crystal, space group, system, theory, remark, result
tetragonal Ca1 Ge2 Rh4, P4_2/mnm, -, r²SCAN, -, ⟨q_Bader⟩(Ca) 1.41 e; ⟨q_Bader⟩(Rh) -0.40 e; ⟨q_Bader⟩(Ge) 0.10 e
orthorhombic B1 C1 Hf1 Ta1, Cmcm, -, r²SCAN, -, net magnetic moment μ 0.00 Bohr magnetons per atom
BaInIrO6, P312, -, r²SCAN, -, D_calc 6.22 g/cc
orthorhombic Ag2 Ba1 Se4 Si1, I222, holes, HSE06 + SOC, -, absolute Seebeck coefficient S(T = 900 K) at doping level N = 1e+18 cm⁻³ 508 uV/K; absolute Seebeck coefficient S(T = 900 K) at doping level N = 1e+19 cm⁻³ 312 uV/K; absolute Seebeck coefficient S(T = 900 K) at doping level N = 1e+20 cm⁻³ 137 uV/K
hexagonal Ca1 Ge2 Rh3, P6/mmm, -, r2SCAN+SOC, -, computed Eg 0.00 eV
AgC6F5, Cmcm, "Cl on F's site, site 8g at 0.24 0.4 0.25, in the growth that favours it most", r2SCAN+rVV10 with HSE06 band edges, further charges may be stable, formation energy at the VBM for charge state 0 0.44 eV; formation energy at the VBM for charge state -2 8.27 eV
CaCuSn2, Cmcm, -, r²SCAN, -, magnitude of e²qQ/h at the Cu site 8.02 MHz; highest Cu NQR frequency 4.06 MHz
Ca2MnZrO6, P21/c, -, r2SCAN+U, -, largest atom-resolved magnetic moment 2.60 μ_B; net magnetization 0.00 T; ferromagnetic stabilization energy relative to the lowest competing magnetic order -6 meV per magnetic atom
tetragonal Ga3 La2 Ni4 Zn1, P-4m2, -, TPSS, doubtful: it includes the strain energy of another functional's geometry, ΔEf -0.49 eV/atom
BeZn3S4, R3m, +2.4% uniaxial strain along [1-100], GGA-PBEsol, -, lowest zone-center optical phonon frequency (negative if imaginary) 58.55 cm^-1; average ε∞ 5.895; polarization-averaged long-wavelength refractive index 2.428
GeAsSe(001) on a Ca3BiN(100) substrate, -, -, r2SCAN+rVV10 with HSE06 band edges, -, valence band lineup (film measured from the substrate) -1.65 eV
monoclinic Bi2 Ca1 In6, C2/m, -, r2SCAN+rVV10, -, absorption cross section per unit volume of a small sphere in water from 400 to 700 nm 11 μm²/μm³; absorption cross section per unit volume of a small sphere in water from 700 to 1350 nm 2.7 μm²/μm³
tetragonal Al4 Ir1 Pd3, P4/mmm, -, r²SCAN, -, Ir 5d electron count per atom (filled states) 8.2; DOS-weighted average of E − EF over occupied Ir 5d states -3.81 eV; Pd 4d electron count per atom (filled states) 9.4; DOS-weighted average of E − EF over occupied Pd 4d states -4.21 eV; Al 3p electron count per atom (filled states) 2.2; DOS-weighted average of E − EF over occupied Al 3p states -4.68 eV
hexagonal Au2 Nb1, P6/mmm, -, r²SCAN, -, absorption cross section per unit volume of a small sphere in water from 400 to 700 nm 13 μm²/μm³; absorption cross section per unit volume of a small sphere in water from 700 to 1350 nm 2.7 μm²/μm³
trigonal Ba3 N8 O6 P6, P-3, holes, HSE06 + SOC, -, (S²σ/τ)_max at T = 300 K 9.0 ×10¹⁰ W/(m K² s); (S²σ/τ)_max at T = 600 K 17 ×10¹⁰ W/(m K² s); (S²σ/τ)_max at T = 900 K 22 ×10¹⁰ W/(m K² s)
triclinic Ag2 In3 Mg4, P-1, -, r²SCAN, -, intensity reflection coefficient at 450 nm 82 %; intensity reflection coefficient at 550 nm 81 %; intensity reflection coefficient at 633 nm 78 %; intensity reflection coefficient at 650 nm 78 %